Calculated properties

Within r2SCAN, WRh3Al2 in P4/mmm is found to have a states at Fermi level with spin-orbit coupling of 0.26 per eV per atom and a cohesive energy with spin-orbit coupling of 5.88 eV/atom. Ir3Y7 in P63mc was studied in r2SCAN, where its states at Fermi level with spin-orbit coupling equals 0.60 per eV per atom and its cohesive energy with spin-orbit coupling equals 5.44 eV/atom. AuCaIn6 in P4/mmm was studied in r2SCAN, where its states at Fermi level with spin-orbit coupling equals 0.28 per eV per atom. RuWZn in P4/nmm was studied in r2SCAN, where its states at Fermi level with spin-orbit coupling equals 0.25 per eV per atom and its cohesive energy with spin-orbit coupling equals 5.13 eV/atom. Within r2SCAN, Ni2Rh3Pt3 in Pmmm is found to have a states at Fermi level with spin-orbit coupling of 1.06 per eV per atom and a cohesive energy with spin-orbit coupling of 5.10 eV/atom. Pd8Sn2Te in I4/mmm was studied in r2SCAN, where its states at Fermi level with spin-orbit coupling equals 0.40 per eV per atom. La3Rh3Bi4 in I-43d was studied in r2SCAN+rVV10, where its states at Fermi level with spin-orbit coupling equals 0.78 per eV per atom. Au3Mg in P63/mmc was studied in r2SCAN, where its states at Fermi level with spin-orbit coupling equals 0.26 per eV per atom.